Li at the Mg position (Li(Mg)) in ordered MgTe₀.₅Se₀.₅ [I4̄2d, No. 122] (in the growth that favours it most) was studied in r2SCAN+rVV10 with HSE06 band edges, where its formation energy with Fermi level in mid gap equals 0.41 eV.
A H interstitial (Hᵢ) in PdF₄ [Fdd2, No. 43] (in equilibrium with the phases into which the crystal would decompose) was studied in r2SCAN with HSE06 band edges, where its formation energy with Fermi level in mid gap equals 0.46 eV.
B on Si's site in K6Si2O7 [P21/c] (in the growth that favours it most) was studied in r2SCAN with HSE06 band edges, where its formation energy with Fermi level in mid gap equals 0.76 eV.
F at the O position (F(O)) in AlSiO₃ [P3̄1m, No. 162] (in the growth that favours it most) was studied in r2SCAN with HSE06 band edges, where its formation energy with Fermi level in mid gap equals 1.90 eV.
A vacant W site (Va(W)) in ordered W₀.₇₅Mo₀.₂₅S₂ [P6̄m2, No. 187] (site 1a at 0 0 0, in the growth that favours it most) was studied in r2SCAN+rVV10 with HSE06 band edges, where its formation energy with Fermi level in mid gap equals 3.78 eV.
Within r2SCAN+rVV10 with HSE06 band edges, O at the As position (O(As)) in ordered InAs₀.₈₇₅P₀.₁₂₅ [F4̄3m, No. 216] (site 4a at 0 0 0, in the growth that favours it most) (remark: further charges may be stable) is found to have a formation energy with Fermi level in mid gap of 1.41 eV.
Within r2SCAN with HSE06 band edges, Mg at the Cu position (Mg(Cu)) in CdCu₂SiSe₃S [Cm, No. 8] (in the growth that favours it most) (remark: further charges may be stable) is found to have a formation energy with Fermi level in mid gap of 0.80 eV.
Interstitial H in stannite Cu2HgSiTe4 [I-42m] (in the growth that favours it most) was studied in r2SCAN+rVV10 with HSE06 band edges, where its formation energy with Fermi level in mid gap equals 1.74 eV.
Within r2SCAN with HSE06 band edges, interstitial Al in cubic Y2O3 [Ia-3] (in the growth that favours it most) (remark: further charges may be stable) is found to have a formation energy with Fermi level in mid gap of -0.42 eV.
Al at the Ge position (Al(Ge)) in GaAgGeS₄ [I4̄, No. 82] (in the growth that favours it most) was studied in r2SCAN with HSE06 band edges (remark: further charges may be stable), where its formation energy with Fermi level in mid gap equals 0.05 eV.
Within r2SCAN with HSE06 band edges, N on O's site in Y4Ti3GeO14 [R-3m] (site 18h at 0.14 0.86 0.69, in the growth that favours it most) is found to have a formation energy with Fermi level in mid gap of 2.65 eV.
A H interstitial (Hᵢ) in calcite-type ZnCO₃ (in the growth that favours it most) was studied in r2SCAN with HSE06 band edges, where its formation energy with Fermi level in mid gap equals 1.79 eV.
F at the Se position (F(Se)) in SiSe₂ [P2₁/c, No. 14] (site 4e at 0.28 0.03 0.62, in the growth that favours it most) was studied in r2SCAN+rVV10 with HSE06 band edges, where its formation energy with Fermi level in mid gap equals 1.51 eV.
N at the S position (N(S)) in wurtz-stannite CdCu₂SiS₄ (site 2a at 0 0.71 0.34, in the growth that favours it most) was studied in r2SCAN with HSE06 band edges (remark: further charges may be stable), where its formation energy with Fermi level in mid gap equals 2.06 eV.
Within r2SCAN+rVV10 with HSE06 band edges, a vacant Se site (Va(Se)) in ordered Mg₀.₅Zn₀.₅Se [P4̄m2, No. 115] (in the growth that favours it most) is found to have a formation energy with Fermi level in mid gap of 2.32 eV.
A vacant Mg site (Va(Mg)) in alpha-MgSO₄ (in the growth that favours it most) was studied in r2SCAN with HSE06 band edges (remark: further charges may be stable), where its formation energy with Fermi level in mid gap equals -0.58 eV.
An As-on-P antisite (As(P)) in B₂AsP [P4̄m2, No. 115] (in the growth that favours it most) was studied in r2SCAN with HSE06 band edges, where its formation energy with Fermi level in mid gap equals 0.03 eV.
Within r2SCAN with HSE06 band edges, a H interstitial (Hᵢ) in 2H delafossite CuYO₂ (in the growth that favours it most) is found to have a formation energy with Fermi level in mid gap of 1.71 eV.
Mn at the Mg position (Mn(Mg)) in Ti₃Mg₂O₈ [P6₃mc, No. 186] (site 2b at 1/3 2/3 0.39, in the growth that favours it most) was studied in r2SCAN with HSE06 band edges, where its formation energy with Fermi level in mid gap equals -1.69 eV.
Within r2SCAN+rVV10 with HSE06 band edges, a native Bi interstitial (Biᵢ) in Bi₃Mg₃La [R3̄, No. 148] (in the growth that favours it most) (remark: further charges may be stable) is found to have a formation energy with Fermi level in mid gap of 1.81 eV.
Within r2SCAN with HSE06 band edges, a vacant As site (Va(As)) in luzonite Ga₀.₇₅Al₀.₂₅As (in the growth that favours it most) is found to have a formation energy with Fermi level in mid gap of 3.01 eV.
Within r2SCAN+rVV10 with HSE06 band edges, a Te-on-Cd antisite (Te(Cd)) in Zn₂CdTe₃ [Cc, No. 9] (in the growth that favours it most) is found to have a formation energy with Fermi level in mid gap of 1.79 eV.
Within r2SCAN+rVV10 with HSE06 band edges, O at the S position (O(S)) in GeAsS [Pnna, No. 52] (in the growth that favours it most) (remark: further charges may be stable) is found to have a formation energy with Fermi level in mid gap of 0.70 eV.
P at the Si position (P(Si)) in ZnAg₂SiSe₄ [I4̄, No. 82] (in the growth that favours it most) was studied in r2SCAN with HSE06 band edges, where its formation energy with Fermi level in mid gap equals 0.81 eV.